Calculated properties

crystal, symmetry, theory, remark, result
rutile SnO2, P42/mnm, AM05, -, conventional cell volume 73.42 Å³; number of formula units Z 2
monoclinic La2AgAuIn2Ga4, C2, PET-OMat-S (machine-learned potential), -, unit cell volume (20 atoms) 454.9 Å³
orthorhombic C, Fmmm, r2SCAN+rVV10, -, volume of the conventional unit cell 70.12 Å³; number of atoms in the cell 8
tetragonal RuPt, P4/mmm, vdW-DF3-opt1, -, volume of the unit cell (Z = 1) 28.58 Å³
monoclinic La4AlSbS2, P2/m, HSE06, -, conventional cell volume 235.3 Å³; number of formula units Z 1
tetragonal Re3Mn3In2C2, P4mm, PBEsol, not the ground state, unit cell volume (Z = 1) 130.2 Å³; volume per atom 13.02 Å³
YAuS2, C2/c, r2SCAN+rVV10, -, cell volume (16 atoms) 390.6 Å³; volume per atom 24.41 Å³
β-SnTe, -, PBE, -, volume of the unit cell (Z = 4) 262.2 Å³
cubic ordered Cd0.5Zn0.5In2O4, F-43m, PET-OMAD-S (machine-learned potential), -, unit-cell volume (56 atoms) 747.2 Å³
ferroelectric LiTaO3, R3c, PBE, -, "unit cell volume (hexagonal axes, Z = 6) 325.6 Å³"
monoclinic WC2SiO8, Pm, PBEsol, -, unit cell volume 130.4 Å³; number of atoms in the cell 12
Mg2BrI3, Pm, PET-MAD-S 1.6+D3(BJ) (machine-learned potential), -, cell volume V (6 atoms) 193.5 Å³
monoclinic La6Sb3Se2S, C2/m, HSE03, -, unit cell volume 749.7 Å³; number of formula units Z 2
monoclinic InSiO2(AsO4), C2, HSE06, -, unit cell volume 475.9 Å³; number of formula units Z 4; volume per atom 13.22 Å³
tetragonal NaBiCu2F8, I422, r2SCAN+U, -, volume of the conventional unit cell 306.7 Å³; number of formula units Z 2; volume per atom 12.78 Å³
trigonal Ga5InAs6, P3m1, r2SCAN, -, conventional cell volume (Z = 1) 284.3 Å³; volume per atom 23.69 Å³